{"formula": "TaNb2N3", "sg": "Imm2, No. 44", "xc": "HSE12s", "DOS within ~0.4 eV of EF [states/eV per atom]": 0.038}
{"formula": "Ti2CrIr", "sg": "P4/mmm, No. 123", "xc": "HSE03", "DOS within ~0.4 eV of EF [states/eV per atom]": 0.732}
{"formula": "HfZr4TiN6", "sg": "P4mm", "xc": "AM05", "DOS within ~0.4 eV of EF [states/eV per atom]": 0.355}
{"formula": "SrHfP2", "sg": "R3m", "case": "Sb substituting for P (6-fold site), 1 in 14", "xc": "HSE06", "DOS within ~0.4 eV of EF [states/eV per atom]": 0.089}